Zr2Ti3Si4 in P2_1/c / r2SCAN / energy above hull (E_hull): 0.0 meV/atom / atomization energy per atom: 5.86 eV per atom / density of states at the Fermi level: 0.56 per eV per atom / bare Sommerfeld coefficient: 11.88 mJ/(mol K²) / mass density: 4.99 g/cm3